La₃Rh₄Sn₄ (Immm, No. 71) by r2SCAN => plasma energy 3.42 eV, square root of the mean-square Fermi velocity 4.98 ×10⁵ m/s, interconnect figure of merit ρλ 21.7 ×10⁻¹⁶ Ω m², lowest free-carrier plasma energy 2.96 eV, largest principal plasma frequency 3.97 eV, resistivity × MFP along the best axis 16.6 ×10⁻¹⁶ Ω m²
Li₂CaAg₂As₂ (R3̄m, No. 166), (101̄1) surface plane, 11.2 Å thick film by HSE06 => calculated smallest valence-to-conduction band gap at the same k-point 0.666 eV
HfMo2O8 (P4/nnc), (100) surface by r2SCAN => surface energy σ 0.36 J/m^2
RbCu₂TcBr₈ (C2/m, No. 12) by r2SCAN+rVV10 => volume 29.3 A^3/atom
TaGa2 (Pnma) by the Boltzmann equation for a metal (r2SCAN, scaled by Ziman's formula, with PBEsol's spin-orbit correction) => r2SCAN Ziman electron-phonon resistivity at 77 K, SOC-corrected where applicable 8.09 μΩ cm
Ga₆As₃P₂Sb (Cm, No. 8), +2% [001] uniaxial strain by PBEsol => reflectance (589 nm) 43.90 %, n(589 nm) 4.364, 589 nm extinction coefficient 1.530, n(193 nm) 1.008, 193 nm extinction coefficient 2.488
BaSF (C2/m, No. 12), at 300 kelvin by r2SCAN => phonon frequency below which 50% of the heat is carried for a grain size of 100 nm 61 cm-1, phonon frequency below which 90% of the heat is carried for a grain size of 100 nm 197 cm-1
KYb(C2O4)2·4H2O (C2/c) by r2SCAN+rVV10 => magnitude of the Yb spin magnetic moment with spin-orbit coupling 0.87 μ_B